Crystal & Symmetry & Functional & Result & expt. \\
\hline
In$_2$SbSe & P4/mmm, #123 & r2SCAN+rVV10 & modulus of elasticity in shear 32.7 GPa; Young modulus 83.5 GPa; Poisson's ratio (μ) 0.27; mass per unit volume 6.85 g/cc; B 61.7 GPa; elastic anisotropy (universal index) 0.52 & - \\
Ti$_2$Rh$_2$Sn & P4/mbm, #127 & r2SCAN & modulus of elasticity in shear 61.3 GPa; Young modulus 164 GPa; Poisson's ratio (μ) 0.34; mass per unit volume 8.56 g/cc; B 171 GPa; elastic anisotropy (universal index) 0.38 & - \\
RhSi$_2$ & Cmce, #64 & r2SCAN & modulus of elasticity in shear 77.5 GPa; Young modulus 204 GPa; Poisson's ratio (μ) 0.32; mass per unit volume 6.10 g/cc; B 188 GPa; elastic anisotropy (universal index) 0.16 & - \\
tetragonal TiH$_2$ & - & r2SCAN & modulus of elasticity in shear 24 GPa; Young modulus 68 GPa & - \\
Sr$_7$Zr(BO$_3$)$_6$ & R$\bar{3}$, #148 & r2SCAN & modulus of elasticity in shear 38 GPa; Young modulus 89 GPa & - \\
Cu$_3$Ge & Pm$\bar{3}$m, #221 & r2SCAN & modulus of elasticity in shear 50.7 GPa; Young modulus 136 GPa; Poisson's ratio (μ) 0.34; mass per unit volume 8.82 g/cc; B 144 GPa; elastic anisotropy (universal index) 0.27 & - \\
Ca$_2$MgPt$_2$Sn$_3$ & Cm, #8 & r2SCAN & modulus of elasticity in shear 37.5 GPa; Young modulus 96.3 GPa; Poisson's ratio (μ) 0.28; mass per unit volume 7.85 g/cc; B 72.6 GPa; elastic anisotropy (universal index) 0.76 & - \\
Mg$_6$Se$_5$S & C2/m, #12 & r2SCAN & modulus of elasticity in shear 48 GPa; Young modulus 118 GPa & - \\
MgTi$_2$FeIr$_2$Ga$_2$ & P$\bar{4}$m2, #115 & r2SCAN & modulus of elasticity in shear 67.7 GPa; Young modulus 179 GPa; Poisson's ratio (μ) 0.32; mass per unit volume 10.1 g/cc; B 170 GPa; elastic anisotropy (universal index) 2.5 & - \\
B$_2$S$_3$ & Cc, #9 & r2SCAN & modulus of elasticity in shear 73.9 GPa; Young modulus 172 GPa; Poisson's ratio (μ) 0.17; mass per unit volume 2.75 g/cc; B 83.3 GPa; elastic anisotropy (universal index) 0.23 & B2S3 (amorphous, vitreous): density = 1.55 g/cm³ \\
3R-TaSe$_2$ & R3m, #160 & r2SCAN+rVV10 & modulus of elasticity in shear 29.8 GPa; Young modulus 73.8 GPa; Poisson's ratio (μ) 0.24; mass per unit volume 8.40 g/cc; B 36.1 GPa; elastic anisotropy (universal index) 4.5 & density = 8.6 g/cm³ (3R); TaSe2 (phase not stated): bulk modulus = 44 GPa \\
Ba3Rh2WO9 & P63/mmc & r2SCAN & modulus of elasticity in shear 62.7 GPa; Young modulus 164 GPa; Poisson's ratio (μ) 0.31; mass per unit volume 7.70 g/cc; B 144 GPa; elastic anisotropy (universal index) 0.12 & - \\